Computed values

HSE06 run on CaMgSi (Pnma), Ca vacancy finished: (0/1-) charge transition level above the VBM = 0.00 eV, (0/1-) charge transition level below the CBM = 0.29 eV, (1-/2-) charge transition level above the VBM = 0.03 eV, (1-/2-) charge transition level below the CBM = 0.27 eV
r2SCAN+rVV10 with HSE06 band edges run on CaAl2Si2-type BaCd₂As₂ (P3̄m1), substitutional oxygen impurity at the arsenic site (remark: further charges may be stable) finished: (1+/1-) charge transition level above the VBM = 0.53 eV, (1+/1-) charge transition level below the CBM = 0.45 eV
r2SCAN with HSE06 band edges run on t-hafnium dioxide, vacant oxygen site (remark: further charges may be stable) finished: (2+/0) charge transition level above the VBM = 4.61 eV, (2+/0) charge transition level below the CBM = 1.76 eV
r2SCAN with HSE06 band edges run on AgCuHgSiS4 (I-4), Li on Hg's site finished: (0/1-) charge transition level above the VBM = 0.06 eV, (0/1-) charge transition level below the CBM = 1.40 eV
HSE06 run on magnesium zinc telluride MgZn₂Te₃ (Cc), vacant tellurium site, site 4a: 0.37 0.24 0.63 (remark: further charges may be stable) finished: (2+/0) charge transition level above the VBM = 1.25 eV, (2+/0) charge transition level below the CBM = 1.34 eV
HSE06 run on silver cadmium oxide Ag₂CdO₄ (I4₁/a), substitutional chlorine impurity at the oxygen site (remark: further charges may be stable) finished: (1+/0) charge transition level above the VBM = 1.67 eV, (1+/0) charge transition level below the CBM = 0.48 eV
r2SCAN with HSE06 band edges run on Bi4O7 (P-1), Cl on O's site, site 2i at 0.1 0.68 0.54 (remark: further charges may be stable) finished: (1+/1-) charge transition level above the VBM = 1.15 eV, (1+/1-) charge transition level below the CBM = 1.04 eV
HSE06 run on anatase TiO2 (I41/amd), Mg on Ti's site next to Mg on Ti's site (remark: the host may rearrange around Mg_Ti–Mg_Ti(-1)) finished: (1-/4-) charge transition level above the VBM = 1.61 eV, (1-/4-) charge transition level below the CBM = 2.04 eV